DFT results

r²SCAN run on Ru₂ZnSr₆O₁₂ in C2/m finished: electron density-of-states effective mass = 20 m_0, CB effective density of states at 300 K = 2.2e+21 cm⁻³, separation between the lowest conduction band and the next one of the same spin = 0.01 eV, effective mass (holes) = 3.5 m_0, density-of-states mass md* for holes = 3.9 m_0, effective density of states in the valence band at 300 K = 1.9e+20 cm⁻³
HSE06 run on Ag₈Ti in I4/mmm (remark: doubtful: the cell isn't fully relaxed) finished: D(E) averaged from about 0.2 eV below to about 0.2 eV above EF = 0.462 states/eV per atom, spin polarisation in the vicinity of the Fermi level = 33.53 %, largest atomic spin magnetic moment = 1.671 Bohr magnetons